{"compound": "TaW2Co", "space_group": "No. 225", "method": "DFT-r2SCAN", "remark": "not the ground state", "cell volume V (Z = 4) [Å³]": 244.9}
{"compound": "Ba2Pt4ZnAs3", "space_group": "No. 115", "method": "DFT-r2SCAN", "cell volume [Å³]": 208.7, "number of formula units Z": 1, "volume per atom [Å³]": 20.87}
{"compound": "LuBi2O4Cl", "space_group": "No. 123", "method": "DFT-PBEsol", "unit cell volume (Z = 1) [Å³]": 128.4}
{"compound": "Ni5Sn", "space_group": "No. 155", "method": "DFT-HSE06", "volume of the unit cell (hexagonal axes, Z = 3) [Å³]": 213.5}
{"compound": "RhCuAl4", "space_group": "No. 97", "method": "DFT-PBE", "cell volume (12 atoms) [Å³]": 185.0}
{"compound": "niobia", "space_group": "No. 59", "method": "PET-OMat-S (machine-learned potential)", "unit cell volume [Å³]": 205.8, "number of formula units Z": 2}
{"compound": "YScTa2O8", "space_group": "No. 3", "method": "DFT-r2SCAN", "unit-cell volume [Å³]": 146.8, "number of formula units Z": 1, "volume per atom [Å³]": 12.24}
{"compound": "Fe8Al", "space_group": "I4/mmm", "method": "DFT-r2SCAN", "conventional cell volume [Å³]": 214.2, "number of formula units Z": 2}
{"compound": "CsPrTe2", "space_group": "P63/mmc", "method": "DFT-PBE", "volume of the conventional unit cell [Å³]": 343.2, "number of atoms in the cell": 8}
{"compound": "Hf4Mn2FeCo5", "space_group": "C2/m", "method": "MACE-MPA-0 (machine-learned potential)", "unit-cell volume [Å³]": 334.1, "number of formula units Z": 2, "volume per atom [Å³]": 13.92}
{"compound": "PbHgS2", "space_group": "No. 156", "method": "SCAN", "volume of the conventional unit cell (4 atoms) [Å³]": 106.1, "volume per atom [Å³]": 26.52}
{"compound": "scandium trialuminide", "space_group": "No. 166", "method": "DFT-r2SCAN", "unit cell volume (hexagonal axes, Z = 9) [Å³]": 616.6}
{"compound": "CaCe2O4", "space_group": "Fd-3m", "method": "BEEF-vdW", "cell volume V (Z = 8) [Å³]": 1029}
{"compound": "Ca2Al2S5", "space_group": "No. 164", "method": "PET-MAD-S 1.6+D3(BJ) (machine-learned potential)", "cell volume V [Å³]": 199.7, "number of atoms in the cell": 9, "volume per atom [Å³]": 22.19}
{"compound": "Pt2SSe3", "space_group": "P21/m", "method": "GFN1-xTB (tight binding)", "remark": "doubtful: it relaxed to a cell whose proportions differ from the given one's by over 8%", "unit-cell volume [Å³]": 230.6, "number of atoms in the cell": 12}
{"compound": "C6H2Cl3NO2", "space_group": "No. 2", "method": "r2SCAN+rVV10", "conventional cell volume (56 atoms) [Å³]": 775.0}